Simulation summary

formula  space group  theory  remark  result
Rh4Cu3LaO12  Im-3  r²SCAN  -  total magnetic moment per formula unit 0.00 μB
InTa6C3Se6  P-31m  r²SCAN  -  total spin moment 0.00 μB per formula unit
Ni2FeS4  C2/m  optB86b-vdW  another spin order may be lower  magnetic moment per formula unit 2.06 μB
orthorhombic CaZrO3  Pnma  r2SCAN+rVV10  -  total spin moment 0.00 μB/formula unit
BiFe3  P63/mmc  r²SCAN  -  magnetic moment 8.23 μB/formula unit
Mn2Pa3  P-1  r²SCAN  -  total spin moment 1.31 μB/formula unit
Na2NiCoO4  P2/c  r²SCAN  -  net moment 0.00 μB/formula unit
Be2SiAs2I2  P-4m2  HSE06+D3  -  total magnetic moment per formula unit 0.00 μB
CoHfAs2  P4/nmm  r²SCAN  -  total magnetic moment 1.0 μB/formula unit
VZrHfTe6  R3  DFT-LDA  another spin order may be lower  magnetic moment per formula unit 1.45 μB
Y2Ca2As2SeS  I4/mmm  r2SCAN+rVV10  -  total magnetic moment 0.00 μB/formula unit
Zr3AsTe3  P21/m  r2SCAN+rVV10  -  net moment 0.00 μB per formula unit